Simulation summary

Formula, Symmetry, Functional, Result
cesium ruthenium osmium oxide (CsRuOsO₆), Imma, r2SCAN, Ru 4d partial density of states at the Fermi level per eV per Ru atom 0.33; Os 5d partial density of states at the Fermi level per eV per Os atom 0.64; O 2p partial density of states at the Fermi level per eV per O atom 0.16
Mn-Pt-Zn compound MnPtZn, Imm2, r2SCAN, Mn 3d partial density of states at the Fermi level per eV per Mn atom 0.33; Pt 5d partial density of states at the Fermi level per eV per Pt atom 0.17; Zn 3d partial density of states at the Fermi level per eV per Zn atom 0.007
La-Ir-Pt compound La₂IrPt, Amm2, r2SCAN, La 5d partial density of states at the Fermi level per eV per La atom 0.56; La 4f partial density of states at the Fermi level per eV per La atom 0.055; Ir 5d partial density of states at the Fermi level per eV per Ir atom 0.18; Pt 5d partial density of states at the Fermi level per eV per Pt atom 0.081
Rh3IrPt4, C2/m, r2SCAN, Rh 4d partial density of states at the Fermi level per eV per Rh atom 1.67; Ir 5d partial density of states at the Fermi level per eV per Ir atom 1.31; Pt 5d partial density of states at the Fermi level per eV per Pt atom 1.32
AlTi4N3, P63/mmc, r2SCAN, Al 3p partial density of states at the Fermi level per eV per Al atom 0.025; Ti 3d partial density of states at the Fermi level per eV per Ti atom 0.27; N 2p partial density of states at the Fermi level per eV per N atom 0.018
ScCuGa, P-6m2, r2SCAN, Sc 3d partial density of states at the Fermi level per eV per Sc atom 0.76; Cu 3d partial density of states at the Fermi level per eV per Cu atom 0.099; Ga 4s partial density of states at the Fermi level per eV per Ga atom 0.016; Ga 4p partial density of states at the Fermi level per eV per Ga atom 0.29
calcium iridium silicide (Ca₂IrSi₂), P4/mbm, r2SCAN, Ca 3d partial density of states at the Fermi level per eV per Ca atom 0.24; Ir 5d partial density of states at the Fermi level per eV per Ir atom 0.41; Si 3p partial density of states at the Fermi level per eV per Si atom 0.25
Sc-Ga-Sn compound Sc₄Ga₃Sn, Pmm2, r2SCAN, Sc 3d partial density of states at the Fermi level per eV per Sc atom 1.17; Ga 4s partial density of states at the Fermi level per eV per Ga atom 0.012; Ga 4p partial density of states at the Fermi level per eV per Ga atom 0.35; Sn 5s partial density of states at the Fermi level per eV per Sn atom 0.009; Sn 5p partial density of states at the Fermi level per eV per Sn atom 0.21
Nb-Ni-Rh compound Nb₂NiRh, P4/mmm, r2SCAN, Nb 4d partial density of states at the Fermi level per eV per Nb atom 0.99; Ni 3d partial density of states at the Fermi level per eV per Ni atom 0.72; Rh 4d partial density of states at the Fermi level per eV per Rh atom 0.48
Pr-Cu-Bi compound Pr₅CuBi₃, P6₃/mcm, r2SCAN+rVV10, Pr 5d partial density of states at the Fermi level per eV per Pr atom 1.22; Cu 3d partial density of states at the Fermi level per eV per Cu atom 0.077; Bi 6s partial density of states at the Fermi level per eV per Bi atom 0.010; Bi 6p partial density of states at the Fermi level per eV per Bi atom 0.089
BaCu4Sn2, I4/mcm, r2SCAN, Ba 5d partial density of states at the Fermi level per eV per Ba atom 0.37; Cu 3d partial density of states at the Fermi level per eV per Cu atom 0.12; Sn 5s partial density of states at the Fermi level per eV per Sn atom 0.034; Sn 5p partial density of states at the Fermi level per eV per Sn atom 0.55
PrP2, P21/c, r2SCAN, Pr 5d partial density of states at the Fermi level per eV per Pr atom 0.048; P 3p partial density of states at the Fermi level per eV per P atom 0.025
cobalt iron nitride (Co₃FeN₄), I4̄2m, r2SCAN, Co 3d partial density of states at the Fermi level per eV per Co atom 0.64; Fe 3d partial density of states at the Fermi level per eV per Fe atom 0.72; N 2p partial density of states at the Fermi level per eV per N atom 0.23
BiScRuO6, P-31c, r2SCAN, Bi 6s partial density of states at the Fermi level per eV per Bi atom 0.096; Bi 6p partial density of states at the Fermi level per eV per Bi atom 0.007; Sc 3d partial density of states at the Fermi level per eV per Sc atom 0.017; Ru 4d partial density of states at the Fermi level per eV per Ru atom 0.27; O 2p partial density of states at the Fermi level per eV per O atom 0.11
BLaN, Cmcm, r2SCAN, La 5d partial density of states at the Fermi level per eV per La atom 0.32; La 4f partial density of states at the Fermi level per eV per La atom 0.080; B 2p partial density of states at the Fermi level per eV per B atom 0.23; N 2p partial density of states at the Fermi level per eV per N atom 0.14
Sr4Pd3Ag, Pmm2, r2SCAN, Sr 4d partial density of states at the Fermi level per eV per Sr atom 0.35; Pd 4d partial density of states at the Fermi level per eV per Pd atom 0.074; Ag 4d partial density of states at the Fermi level per eV per Ag atom 0.018